r2SCAN shifted to the HSE06 gap predicts that Na10CaSi12 [I-43m] has a 589 nm absorption coefficient due to k-conserving transitions of 21 per μm and a η_max of an ideal 0.5 μm thick solar cell (direct transitions only) of 27.7 %.

r2SCAN+U shifted to the HSE06 gap predicts that MgMo2O4 [Fd-3m] has a 589 nm absorption coefficient due to k-conserving transitions of 0.00 per μm and a η_max of an ideal 0.5 μm thick solar cell (direct transitions only) of 5.1 %.

r2SCAN+U+rVV10 shifted to the HSE06 gap predicts that VGaCs2Br6 [Fm-3m] has a 589 nm absorption coefficient due to k-conserving transitions of 0.43 per μm and a η_max of an ideal 0.5 μm thick solar cell (direct transitions only) of 10.2 %.

r2SCAN+rVV10 shifted to the HSE06 gap predicts that LaRhTe [F-43m] has a 589 nm absorption coefficient due to k-conserving transitions of 26 per μm and a η_max of an ideal 0.5 μm thick solar cell (direct transitions only) of 24.6 %.

r2SCAN shifted to the HSE06 gap predicts that GaCu6O8Cl [Fm-3m] has a 589 nm absorption coefficient due to k-conserving transitions of 15 per μm and a η_max of an ideal 0.5 μm thick solar cell (direct transitions only) of 19.2 %.

r2SCAN shifted to the HSE06 gap gives NiGaCr4Se8 [F-43m] a 589 nm absorption coefficient due to k-conserving transitions of 20 per μm and a η_max of an ideal 0.5 μm thick solar cell (direct transitions only) of 25.8 %.

r2SCAN shifted to the HSE06 gap with spin–orbit coupling predicts that ScNaRb2At6 [Fm-3m] has a 589 nm absorption coefficient due to k-conserving transitions of 0.00 per μm and a η_max of an ideal 0.5 μm thick solar cell (direct transitions only) of 12.5 %.

r2SCAN+rVV10 shifted to the HSE06 gap gives AlIn7P8 [F-43m] a 589 nm absorption coefficient due to k-conserving transitions of 3.5 per μm and a η_max of an ideal 0.5 μm thick solar cell (direct transitions only) of 26.9 %.